First-principles data

Crystal; Symmetry; Theory; Formation energy [eV per atom]
Li3GdBr6; C2, #5; r2SCAN+rVV10; -1.87
Sc3AlN2; P63/mmc; PBEsol; -1.52
Fe3Ni20B6; Fm-3m; r2SCAN; -0.23
Rb2Cu2HfS4; C222; HSE06; -1.21
HgFeO3; P2_1/m, #11; r2SCAN+U+rVV10; -0.86
La2Rh3PtSi4; P-4m2; r2SCAN; -1.08
AgZnSeH; R-3m, #166; PBEsol; -0.02
Pb4CdS5; I4/mmm, #139; MACE-MPA-0 (machine-learned potential); -0.52